Task: estimate the r2SCAN meta-GGA result for cubic CoGaSn [#216].
Answer: formation energy relative to the convex hull 127 meV/atom, cohesive energy (E<sub>coh</sub>) 3.61 eV/atom, D(E<sub>F</sub>) 0.64 per eV per atom, γ<sub>bare</sub> 4.53 mJ/(mol K²), crystal density 8.09 g cm⁻³ and heat of formation with spin-orbit effects included 0.002 eV/atom